Calculated properties

Crystal	Symmetry	Functional	Result
Y3Ge2S3	I4/mmm	r2SCAN+rVV10	mass density 4.90 g/cc; energy relative to the most stable decomposition products -17 meV/atom; cohesive energy 5.62 eV per atom; total density of states (TDOS) at EF 0.29 per eV per atom
C15 Cu2Mg	-	r2SCAN	ρph(300 K) along the best-conducting direction (r2SCAN) 4.67 μΩ·cm; resistivity anisotropy ρ_max/ρ_min (r2SCAN) 1; ρph(77 K) from Ziman's formula with r2SCAN 0.71 μΩ·cm; temperature coefficient of the phonon-limited resistivity at 300 K in r2SCAN 0.36 % per K; Drude relaxation time at 300 K 17.5 fs; ħω_p (r²SCAN) 7.74 eV